Calculated properties

rhombohedral InNbO₃ (No. 148), two-dimensional structure, number of layers: 4 | mBEEF | surface ionization energy 4.43 eV
rhombohedral magnesium ferrite (MgFe₂O₄) (No. 166), (001) face | r2SCAN+U+rVV10 | surface ionization energy 6.40 eV
BaBPO5 (P3121), (11-20) surface, ending in 2 O over 2 O, Ba2P2, 2 O, B, O, 2 O and 2 O, from the bulk band edges | DFT-r2SCAN | surface ionization energy 7.15 eV
orthorhombic ZnSn₂O₅(100) surface (No. 63), terminated by ZnSn₂O₅ over ZnSn₂O₅, from the bulk band edges | DFT-r2SCAN | surface ionization energy 6.28 eV
monoclinic SbAs₃Se₆(001) surface (No. 11), terminated by Se over As, from the bulk band edges | r2SCAN+rVV10 | surface ionization energy 5.15 eV
LaMg2ZnP3 (P63/mmc), (10-10) surface, ending in Mg2P (out of Mg2ZnP3) over ZnP2 (out of Mg2ZnP3) and 2 La, from the bulk band edges | DFT-HSE06 | surface ionization energy 4.82 eV
orthorhombic ordered Sn₀.₂₅Ge₀.₇₅O₂(001) surface (No. 71), terminated by 2 O over SnGe₃O₄, from the bulk band edges | DFT-r2SCAN | surface ionization energy 7.96 eV
Sr3AsN (Pnma), (121) surface, ending in Sr (out of 4 Sr) over 3 Sr (out of 4 Sr) and Sr, from the bulk band edges | r2SCAN+rVV10 | surface ionization energy 1.84 eV